First-principles data

Formula, Symmetry, System, Functional, Remark, Result
Cu6Sn5 with 6/12 of the Cu sublattice occupied by Fe and 4/10 of the Sn sublattice by Zn, -, -, DFT (r2SCAN), it fails the test of stability, relative formation volume ΔV_f/V_elements -0.582 %; Δ_fH 0.118 eV/atom; energy relative to competing phases 0.17 eV/atom
Ni2Au2In intermetallic, Imma, -, DFT (r2SCAN), -, distance to the convex hull 61 meV atom⁻¹; atomization energy per atom 3.76 eV per atom; total DOS at the Fermi energy 0.48 per eV per atom; γ_band 5.60 mJ/(mol K²); density ρ 13.25 g/cm³; heat of formation with spin-orbit effects included -0.065 eV per atom
NiRu2Ga3 intermetallic, P4/mmm, -, DFT (r2SCAN), -, distance to the convex hull 44 meV atom⁻¹; atomization energy per atom 4.66 eV per atom; total DOS at the Fermi energy 0.47 per eV per atom; γ_band 6.72 mJ/(mol K²); density ρ 9.99 g/cm³
SrCaS2, R-3m, -, DFT (r2SCAN), -, wavenumber of the lowest-lying optical phonon at the Brillouin zone centre (negative if imaginary) 130.9 1/cm; mean coefficient of linear thermal expansion at T = 300 K 12.84 ppm/K; α_⊥c(300 K) 13.06 ppm/K; linear thermal expansion coefficient parallel to the c axis at 300 K 12.40 ppm/K; average Grüneisen parameter at 300 K 1.426; isobaric heat capacity C_p at T = 300 K 94.80 J/(mol K)
sodium aluminum selenide (NaAlSe2), I4/mcm, element: Na, "r2SCAN, harmonic, at constant volume", -, lattice specific heat at 298 K in the harmonic approximation (r2SCAN) 92.4 J/(mol K)
V3WMo8, Immm, -, DFT (r2SCAN), -, distance to the convex hull 0.0 meV atom⁻¹; atomization energy per atom 5.69 eV per atom; total DOS at the Fermi energy 0.54 per eV per atom; γ_band 15.1 mJ/(mol K²); density ρ 10.17 g/cm³; heat of formation with spin-orbit effects included -0.106 eV per atom
TaRhCoPt, Pmmm, -1% uniaxial strain along [001], PBEsol+DMFT, -, linear specific heat coefficient γ 12.844 mJ/(mol K²)
Sc3NiZn2 intermetallic, Cmmm, -, DFT (r2SCAN), -, distance to the convex hull 9 meV atom⁻¹; atomization energy per atom 3.70 eV per atom; total DOS at the Fermi energy 0.66 per eV per atom; γ_band 9.42 mJ/(mol K²); density ρ 5.14 g/cm³
silver palladium telluride (Ag5PdTe6), C2/m, -, r2SCAN+rVV10, -, distance to the convex hull 50 meV atom⁻¹; atomization energy per atom 3.03 eV per atom; total DOS at the Fermi energy 0.49 per eV per atom; γ_band 13.9 mJ/(mol K²); density ρ 8.13 g/cm³; heat of formation with spin-orbit effects included -0.086 eV per atom
YNiPb intermetallic, Pnma, -, DFT (r2SCAN), -, distance to the convex hull 0.0 meV atom⁻¹; atomization energy per atom 4.37 eV per atom; total DOS at the Fermi energy 0.49 per eV per atom; γ_band 3.51 mJ/(mol K²); density ρ 9.31 g/cm³; heat of formation with spin-orbit effects included -0.512 eV per atom
LaZrCu, Cmcm, -, DFT (r2SCAN), -, distance to the convex hull 87 meV atom⁻¹; atomization energy per atom 4.54 eV per atom; total DOS at the Fermi energy 0.87 per eV per atom; γ_band 6.15 mJ/(mol K²); density ρ 6.87 g/cm³
SmRuSi, P4/nmm, -, DFT (r2SCAN), -, 50 K vibrational entropy 11.1 J/(mol K); 100 K vibrational entropy 33.3 J/(mol K); 200 K vibrational entropy 70.2 J/(mol K); 298 K vibrational entropy 96.3 J/(mol K); 600 K vibrational entropy 146.4 J/(mol K); 1000 K vibrational entropy 183.9 J/(mol K)